When Nb2YKO6 (P4/mmm, no. 123) is calculated with r2SCAN, the unit cell volume (10 atoms) is 128.1 Å³.
When BaScF5 (P4/mmm) is calculated with r2SCAN, the unit cell volume is 90.34 Å³ and the number of formula units Z is 1.
We ran GAM on AlGa5P2As4 (R3, no. 146) and found that its unit cell volume (hexagonal axes, 36 atoms) is 836.9 Å³ and its volume per atom is 23.25 Å³.
When cubic MoC is calculated with r2SCAN, the unit cell volume is 82.97 Å³, the number of atoms in the cell is 8 and the volume per atom is 10.37 Å³.
We ran r2SCAN+D3(BJ)-ATM on GaBNP (P3m1, no. 156) and found that its unit cell volume is 46.80 Å³ and its number of formula units Z is 1.
We ran r2SCAN on Ta3HfO8 (P4/mmm, no. 123) and found that its unit cell volume (Z = 1) is 124.4 Å³.
When WZnN2 (P6_3/mmc, no. 194) is calculated with MACE-MPA-0 (machine-learned potential) (remark: doubtful: it relaxed to a cell whose proportions differ from the given one's by over 8%), the unit cell volume is 81.41 Å³ and the number of atoms in the cell is 8.
We ran r2SCAN on LaZnAl3 (I4mm) and found that its unit cell volume is 203.3 Å³, its number of formula units Z is 2 and its volume per atom is 20.33 Å³.
When MoTiN (I4_1md, no. 109) is calculated with PBE, the unit cell volume (Z = 4) is 146.1 Å³.
When Al9Nb2TaTi4 (Pmmm, no. 47) is calculated with LDA, the unit cell volume (Z = 1) is 249.2 Å³.
When Na2HCl (P4/mmm) is calculated with PBE, the unit cell volume is 80.58 Å³, the number of formula units Z is 1 and the volume per atom is 20.15 Å³.
We ran revPBE+D3(BJ) on wurtzite CdTe (P63mc) and found that its unit cell volume is 135.3 Å³ and its number of atoms in the cell is 4.
When Zr3Al (P-6m2, no. 187) is calculated with PET-OMat-S (machine-learned potential), the unit cell volume (4 atoms) is 87.41 Å³ and the volume per atom is 21.85 Å³.
We ran WC on HfTaNbIr (F-43m) and found that its unit cell volume is 272.1 Å³ and its number of atoms in the cell is 16.
When CaIn2As2 (R-3m) is calculated with WC, the unit cell volume (hexagonal axes, 15 atoms) is 400.7 Å³.
We ran HISS+SOC on BiIn (P-6m2, no. 187) and found that its unit cell volume is 59.66 Å³ and its number of formula units Z is 1.